Computed values

YSc5Sb6 in C2/m | r2SCAN+rVV10 | centre of gravity of the occupied Sb 5p states with respect to the Fermi energy: -2.47 eV
Mn3Te in #59 | r²SCAN | net magnetic moment μ: 0.9 μB per atom
RhPt5 in #123 | r²SCAN | avg. Bader vol. (Rh): 13.4 Å^3 | avg. Bader vol. (Pt): 15.4 Å^3
BaCa2Ga2Al3 in P63/mmc | r²SCAN | EFG Vzz (Ba): -1.29 ×10²¹ V/m² | (Vxx − Vyy)/Vzz at the Ba site: 0.00 | absolute value of eQV_zz/h at the barium nucleus: 7.36 MHz | highest-frequency Ba NQR line: 3.68 MHz | EFG Vzz (Ca): -0.06 ×10²¹ V/m² | (Vxx − Vyy)/Vzz at the Ca site: 0.00
spinel CdIn2O4 in Fd-3m, +1.2% biaxial strain in the (111) plane | r²SCAN | lowest optical-branch frequency at the BZ center (negative for an imaginary mode): 85.88 cm^-1
SrHfO3 (strontium hafnium oxide) in #63, -1.5% biaxial strain in the (010) plane | GGA-PBEsol | lowest optical-branch frequency at the BZ center (negative for an imaginary mode): -58.73 cm^-1 | mean electronic dielectric constant ε∞: 4.493 | direction-averaged n(0): 2.120
ZrNiPt2 in P4/mmm | r²SCAN | formation energy: -0.9 eV/atom
CaCu3InS4 in #40 | HSE | onset energy of strong light absorption (abs. coeff. 10/μm): 2.850 eV | reflectance at 589 nm: 23.76 % | n at 589 nm: 2.901 | extinction coefficient at 589 nm: 0.021 | n at 193 nm: 2.406 | extinction coefficient at 193 nm: 1.470